Computed values

## L21 Ni₂CuSn, temperature: 300
PET-MAD, anharmonic (SCPH), on a structure that the potential relaxed and DFT didn't results
MLIP-based SCPH lowest static phonon frequency of the superlattice at room temperature: 25 1/cm
SCPH static frequency of the lowest cell-doubling phonon at room temperature with an MLIP: 43 1/cm
σ^A (300 K, SCPH, MLIP, incl. zero-point motion): 0.27
F_vib(300 K, SCPH, MLIP): -29.7 meV atom⁻¹
dynamical stabilization temperature (SCPH, machine-learned potential): 0.0 K
anharmonicity measure σ^A at room temperature without zero-point motion (SCPH, machine-learned potential): 0.27